Simulation summary

LaLuAl2O6 (P4/mmm, no. 123) was studied in RPBE, where its conventional cell volume (Z = 1) equals 107.5 Å³. Within DFT-PBE, Li2Cu (R3m, no. 160) is found to have a conventional cell volume (hexagonal axes, Z = 3) of 127.8 Å³. V5AgC2 (Immm, no. 71) was studied in DFT (r2SCAN), where its conventional cell volume equals 187.4 Å³ and its number of formula units Z equals 2. Ti2InN MAX phase was studied in DFT-PBEsol, where its conventional cell volume (Z = 2) equals 112.2 Å³. Within DFT (r2SCAN), Bi4O5F2 (P21, no. 4) is found to have a conventional cell volume (44 atoms) of 788.9 Å³. HfZrSi2O8 (I-4m2, no. 119) was studied in SevenNet-l3i5 (machine-learned potential), where its conventional cell volume equals 267.7 Å³ and its number of atoms in the cell equals 24. Ge2BrCl7 (Pm) was studied in rev-vdW-DF2, where its conventional cell volume equals 303.4 Å³ and its number of atoms in the cell equals 10. Within DFT (LDA), Ge2Ga2S5 (P-3m1, no. 164) is found to have a conventional cell volume (Z = 1) of 163.8 Å³ and a volume per atom of 18.20 Å³.